formula; space group; case; functional; work function [eV]
Li2Sr3; P42/mnm; (001) surface, ending in half a plane of Li over 2 Sr; DFT (r2SCAN); 2.7
Ir₃Ti₅; P4/mmm, tetragonal; (1 1 0) slab; DFT (r2SCAN); 4.2
MgPdO3; R3c; (10-11) surface, ending in O over Pd, O and Mg; DFT (r2SCAN); 6.2
Ga₂ZnCo₃; P4/mmm, tetragonal; (0 0 1) slab, terminated by Zn over Co; DFT (r2SCAN); 3.6